DFT results

formula; space group; functional; remark; result
Ti6C5N; C2/m, No. 12; r²SCAN; -; "cell volume V 241.2 Å³; number of formula units Z 2"
TmPt2B; P6222; r²SCAN; -; unit-cell volume (Z = 3) 190.2 Å³
Cu2InAlO4; P-3m1; SevenNet-0 (machine-learned potential); -; "unit cell volume 97.25 Å³; number of formula units Z 1"
Hf2VTe6; C2/m, No. 12; rev-vdW-DF2; -; cell volume V (Z = 2) 526.0 Å³
CaGeH; R-3m, No. 166; r²SCAN; -; "volume of the conventional unit cell (hexagonal axes) 327.8 Å³; number of formula units Z 6"
V2W3O12; Pbcn, No. 60; r2SCAN+D3(BJ)-ATM; -; "volume of the conventional unit cell 1120 Å³; number of atoms in the cell 68"
NaBrO4; Cmcm, No. 63; GGA-PBE; -; "unit cell volume 388.3 Å³; number of formula units Z 4; volume per atom 16.18 Å³"
BaMo2F8; Immm, No. 71; HSE; not the ground state; "volume of the unit cell 331.7 Å³; number of formula units Z 2"
TiW2; P-3m1; GGA-PBEsol; -; volume of the conventional unit cell (Z = 1) 46.82 Å³
Zn8Ge6IrNbO24; P-1, No. 2; r2SCANh; -; "cell volume (40 atoms) 380.8 Å³; volume per atom 9.520 Å³"
Pt3Fe; P4/mmm; EAM (force field); -; unit cell volume (Z = 1) 55.68 Å³
RbMnO2; Pmmn, No. 59; r2SCAN+U+rVV10; -; "cell volume 113.8 Å³; number of formula units Z 2"
BeMg3S3Se; R3m, No. 160; RPBE; -; "cell volume (hexagonal axes) 544.3 Å³; number of formula units Z 3; volume per atom 22.68 Å³"
FePdNi4; F-43m; MACE-MPA-0 (machine-learned potential); -; cell volume (Z = 4) 296.6 Å³
PNF2; Cmc21, No. 36; optB86b-vdW; -; "unit cell volume (Z = 4) 220.3 Å³; volume per atom 13.77 Å³"
HfWN2; P-6m2, No. 187; PET-OMat-S (machine-learned potential); -; "unit-cell volume 44.08 Å³; number of formula units Z 1"